First-principles data

## monoclinic Y₂TiWO₈ [C2, no. 5]
G0W0 with the Bethe-Salpeter equation (from r2SCAN) results
remark: estimated for the indirect exciton, with the direct one at 4.15 eV
calculated optical gap by G0W0 and the Bethe-Salpeter equation: 4.01 eV